Computed values

compound; symmetry; functional; result
KNaTaWO6; R-3m; r2SCAN meta-GGA; "volume of the conventional unit cell (hexagonal axes) 730.2 Å³; number of formula units Z 6; volume per atom 12.17 Å³"
Ag2CrO4; Pnma; r2SCAN+U; "volume of the conventional unit cell 383.6 Å³; number of atoms in the cell 28"
AuGa2Mg5; Pbam; r2SCAN meta-GGA; volume of the conventional unit cell (Z = 2) 308.2 Å³
PbCdSn2TeSe3; Pmmm; r2SCAN meta-GGA; "volume of the conventional unit cell 223.5 Å³; number of atoms in the cell 8"